Computed values

AuBa2GeSi2 (Fmmm, #69) by r2SCAN meta-GGA → plasma frequency ωp 1.24 eV, root-mean-square Fermi velocity 3.32 ×10⁵ m/s, ρ·λ 114 ×10⁻¹⁶ Ω m², min. plasma freq. 0.93 eV, plasma frequency along the direction where it is highest 1.60 eV, ρλ product along the best axis 77.1 ×10⁻¹⁶ Ω m²
AgAs2Zr6 (P-62m, #189) by r2SCAN meta-GGA → bulk elastic modulus 125 GPa
Zr2Ni2Zn (P4/mbm) by r2SCAN meta-GGA → C_abs/V of a small sphere in water (400–700 nm) 13 μm²/μm³, C_abs/V of a small sphere in water (700–1350 nm) 5.0 μm²/μm³
S4TiV (P-3m1, #164), cell parameters taken from HfVS4 by r²SCAN+D3(BJ)-ATM → density of states N(E) averaged over approximately EF ± 0.2 eV 0.294 states/eV per atom, spin polarization P close to the Fermi level 88.75 %, largest atomic spin magnetic moment 1.189 μ_B, orbital part of the moment on the most strongly magnetic element -0.017 μ_B
PdSc2Zn (Fm-3m, #225) by r2SCAN meta-GGA → elastic shear modulus 42.2 GPa, tensile modulus 111 GPa, Poisson's coefficient ν 0.32, ρ 5.98 g/cc, bulk modulus 101 GPa, universal anisotropy index A^U 0.35
Ca2Ga9Ir3 (C2/c, #15) by r2SCAN meta-GGA → resistivity × MFP, worst axis 50.4 ×10⁻¹⁶ Ω m²
GaO5RhSr2 (Cmc2_1, #36) by r²SCAN shifted to the HSE06 gap → direct optical absorption onset E_onset at 1 μm⁻¹ 3.23 eV, calculated blueshift of the absorption onset from the bandgap 0.19 eV, direct optical absorption onset E_onset at 10 μm⁻¹ 3.68 eV, 589 nm absorption coefficient due to k-conserving transitions 0.00 per μm, ideal solar cell efficiency for a 0.5 μm thick absorber with direct absorption only 2.6 %
Hf2N2Se (C2/m, #12) by GW (G0W0 from r²SCAN) → calculated band gap 1.36 eV
GeLa2MgO6 (P2_1/c, #14), temperature: 300 by r2SCAN meta-GGA → largest eigenvalue of κ_lat (r2SCAN, phonon BTE, T = 300 K) 4.09 W/(m·K), directionally averaged lattice thermal conductivity κl at 300 K for a monoisotopic composition (Peierls–Boltzmann equation, r2SCAN) 3.62 W/(m·K), τ_4ph⁻¹/τ_tot⁻¹ for heat-carrying modes (r2SCAN-BTE, T = 300 K) 11.5 %, phonon mean free path at 50% cumulative lattice thermal conductivity at 300 K (BTE, r2SCAN) 16.9 nm, a-axis lattice thermal conductivity at 300 K (r2SCAN, phonon BTE) 3.94 W/(m·K), κph(300 K) parallel to b from the Peierls–Boltzmann equation at the r²SCAN level 4.09 W/(m·K)
ilmenite-type O3SnTi (R-3, #148), at T = 600 K by r²SCAN+rVV10 → lattice thermal conductivity (kL) 4.9 W/(m·K), isotopically pure lattice thermal conductivity 4.9 W/(m·K), lattice thermal conductivity including grain-boundary scattering (100 nm grains) 3.1 W/(m·K), thermal diffusivity due to phonons 1.9 mm²/s, volumetric heat capacity at constant volume 2.54 MJ/(m³ K), heat-capacity-weighted phonon–phonon linewidth in per cent of frequency 7.4
Br6Cs2HgMn (Fm-3m, #225) by r²SCAN+U+rVV10 → magnetic moment per atom 0.00 Bohr magnetons per atom
Ca4Sb2S (I-42d), neutral H interstitial, 28-atom cell, from the pure elements by GAM → defect formation enthalpy ΔHf 0.24 eV
O6PdPr2Zn (P2_1/c, #14) by r2SCAN meta-GGA → me* (DOS) 2.9 m0, electron effective density of states (Nc) at 300 K 1.3e+20 per cm³, energy offset of the second conduction band from the first 0.00 eV, mh 2.8 m0, hole density-of-states effective mass 4.4 m0, effective density of states in the valence band at 300 K 2.3e+20 per cm³
ordered Sr0.5Ca0.5Rh2Sn2 (Cmmm, #65) by r2SCAN meta-GGA → min. optical phonon freq. at Γ (imag. as negative) 54.21 cm^-1
Hf7Ru (I4/mmm, #139) by DFT-LDA → density of states N(E) averaged over approximately EF ± 0.2 eV 1.305 states/eV per atom
AgErSi (P-62m, #189) by r2SCAN meta-GGA → elastic shear modulus 62.7 GPa, tensile modulus 155 GPa, Poisson's coefficient ν 0.24, ρ 8.65 g/cc, bulk modulus 99.4 GPa, universal anisotropy index A^U 0.12